Calculated properties

| formula | space group | system | theory | remark | result |
|---|---|---|---|---|---|
| Ca<sub>2</sub>LaAl<sub>9</sub> | R-3m, rhombohedral | - | r²SCAN | - | mean atoms-in-molecules (AIM) charge on Ca 1.27 e; mean atoms-in-molecules (AIM) charge on La 1.23 e; mean atoms-in-molecules (AIM) charge on Al -0.42 e |
| patronite VS4 | C2/c | at 300 K | r2SCAN+rVV10 | - | lattice contribution to the thermal conductivity parallel to a 14 W/(m K); lattice thermal conductivity κ<sub>l</sub> in the b direction 1.1 W/(m K); LTC along the c-axis 1.8 W/(m K) |
| NaTlSrCl<sub>6</sub> | P-31c, trigonal | - | r2SCAN+rVV10 | - | n(Tl 6s) per atom summed over filled states 1.0; Tl 6s-band center vs. VBM (occupied states) -5.55 eV; n(Tl 6p) per atom summed over filled states 1.3; n(Cl 3p) per atom summed over filled states 5.6; Cl 3p-band center vs. VBM (occupied states) -1.07 eV |
| LaZnBiO | P4/nmm, tetragonal | - | r²SCAN | - | average atomic basin volume of lanthanum from Bader analysis 21.0 Å³; average atomic basin volume of zinc from Bader analysis 17.0 Å³; average atomic basin volume of bismuth from Bader analysis 37.3 Å³; average atomic basin volume of oxygen from Bader analysis 14.2 Å³ |
| Mg<sub>3</sub>Rh<sub>4</sub>B<sub>2</sub> | P2/m, monoclinic | - | r²SCAN | - | elastic constant C<sub>11</sub> 169 GPa; elastic constant C<sub>12</sub> 96.4 GPa; elastic constant C<sub>13</sub> 115 GPa; elastic constant C<sub>22</sub> 323 GPa; elastic constant C<sub>23</sub> 64.7 GPa; elastic constant C<sub>33</sub> 234 GPa |
| CsCm2Br6 | P-31m | - | r2SCAN+rVV10 | - | Cm-site μ<sub>spin</sub> magnitude (incl. SO coupling) 6.14 Bohr magnetons |
| ordered inverse spinel Mg<sub>2</sub>MnO<sub>4</sub> | - | at a temperature of 300 K | r2SCAN+U | - | 50% thermal conductivity accumulation frequency at 100 nm grain size 120 cm-1; 90% thermal conductivity accumulation frequency at 100 nm grain size 279 cm-1 |
| AuAlSeS | I2<sub>1</sub>2<sub>1</sub>2<sub>1</sub>, orthorhombic | - | r²SCAN | - | average volume per atom 22.4 Å^3/atom |
| Li<sub>2</sub>BaPa<sub>2</sub>O<sub>7</sub> | I4/mmm, tetragonal | - | HSE | - | calculated bandgap energy 5.03 eV |
| Ba<sub>10</sub>Gd<sub>4</sub>YCu<sub>15</sub>O<sub>35</sub> | Pmmm, orthorhombic | - | r²SCAN | - | magnetic moment per atom 0.00 μB/atom |
| Ag<sub>3</sub>CuF<sub>6</sub> | R-3, rhombohedral | - | r²SCAN | - | average volume per atom 14.5 Å^3/atom |
| Sn0.5Y0.5Te | Fm-3m | random alloy | r2SCAN+rVV10 | The cell didn't keep the structure that is given, since its atoms moved up to 3.8 Å from their sites and it was strained by 8%, so its values are those of a distorted form | mean bond length d<sub>av</sub>(Sn–Te) 3.73 Å; mean bond length d<sub>av</sub>(Y–Te) 3.17 Å |
| Sr<sub>3</sub>Zn<sub>3</sub>Ga<sub>8</sub> | Immm, orthorhombic | - | r²SCAN | - | lightness in the CIE L*a*b* color space 84; a* -2; b* coordinate in CIELAB colour space -1; CIELAB chroma 2 |
| Pd2CuZn9 | P-1 | - | r²SCAN | - | electric field gradient V<sub>zz</sub> at Pd -3.58 ×10²¹ V/m²; EFG asymmetry parameter η at the Pd site 0.57; Pd quadrupolar coupling constant C<sub>Q</sub> (absolute value) 57.2 MHz; highest zero-field quadrupole resonance frequency of the Pd nuclei 16.2 MHz; electric field gradient V<sub>zz</sub> at Cu -3.77 ×10²¹ V/m²; EFG asymmetry parameter η at the Cu site 0.19 |
| BiCdSe<sub>2</sub>Br | C2/m, monoclinic | - | r2SCAN+rVV10 shifted to the HSE06 gap | - | static refractive index n(0) 3.01; electronic dielectric constant 9.04; refractive index n (λ = 589 nm) 3.47; optical anisotropy Δn in the long-wavelength limit 0.366; double refraction for 589 nm light 0.588; E<sub>onset</sub> (direct absorption, α = 1/μm) 2.53 eV |
| Pd<sub>3</sub>Sn<sub>2</sub>S<sub>2</sub> | I2<sub>1</sub>3, cubic | recoil-free γ-ray resonance absorption by tin-119 | r²SCAN | - | Sn Mössbauer isomer shift with respect to CaSnO<sub>3</sub> or SnO<sub>2</sub> 2.78 mm/s; tin quadrupole splitting Δ -1.46 mm/s; electric field gradient V<sub>zz</sub> at Sn 17.6 ×10²¹ V/m²; EFG asymmetry parameter η at the Sn site 0.00 |
| C<sub>12</sub>H<sub>16</sub>Cl<sub>2</sub>O<sub>2</sub> | P2<sub>1</sub>/c, monoclinic | - | r2SCAN+rVV10 | - | n(C 2p) per atom summed over filled states 2.8; C 2p-band center vs. VBM (occupied states) -5.54 eV; n(H 1s) per atom summed over filled states 0.7; H 1s-band center vs. VBM (occupied states) -5.87 eV; n(O 2p) per atom summed over filled states 4.3; O 2p-band center vs. VBM (occupied states) -4.92 eV |
| KFeMo<sub>2</sub>O<sub>8</sub> | P-3m1, trigonal | - | r2SCAN+U shifted to the HSE06 gap | - | ordinary refractive index at 589 nm 1.98; refractive index at 589 nm for light polarized along c 2.00 |
| indium tantalate | Pnc2, orthorhombic | - | r²SCAN | - | total (electronic + ionic) dielectric constant 18.6 |
| indium sulfoiodide | Pmmn, orthorhombic | - | r2SCAN+rVV10 shifted to the HSE06 gap | - | static refractive index n(0) 2.41; electronic dielectric constant 5.80; refractive index n (λ = 589 nm) 2.58; optical anisotropy Δn in the long-wavelength limit 0.074; double refraction for 589 nm light 0.084; E<sub>onset</sub> (direct absorption, α = 1/μm) 2.91 eV |
| VPbO<sub>2</sub> | R-3m, rhombohedral | ε = +2% along [11-20], all other strain components zero | PBEsol+DMFT | - | maximum long-time d-shell magnetic moment in the paramagnetic phase 1.945 Bohr magnetons; max. d-shell μ<sub>inst</sub> 2.154 Bohr magnetons |
| MnCuSn | Pnma, orthorhombic | - | PBEsol+DMFT | - | maximum long-time d-shell magnetic moment in the paramagnetic phase 3.430 Bohr magnetons; max. d-shell μ<sub>inst</sub> 3.582 Bohr magnetons |
| Rb<sub>2</sub>KAs<sub>2</sub>Cl<sub>9</sub> | P321, trigonal | - | r2SCAN+rVV10 | - | conduction-band effective mass 0.55 m_0 |
| cubic cadmium sulfide (110)/vacancy-ordered double perovskite cesium zirconium chloride (110) interface | - | - | r2SCAN+rVV10 with HSE06 band edges | - | valence band offset E<sub>v</sub>(film) − E<sub>v</sub>(substrate) 1.82 eV; conduction band offset E<sub>c</sub>(film) − E<sub>c</sub>(substrate) -0.991 eV |